First-principles data

- CaSe2O5 [No. 61], yttrium substitutional on calcium (YCa): HSE06 (remark: further charges may be stable) transition level above valence band (+1/0) 3.34 eV, transition level below conduction band (+1/0) 1.56 eV, transition level above valence band (0/-1) 3.61 eV, transition level below conduction band (0/-1) 1.29 eV, transition level above valence band (-1/-3) 3.75 eV, transition level below conduction band (-1/-3) 1.15 eV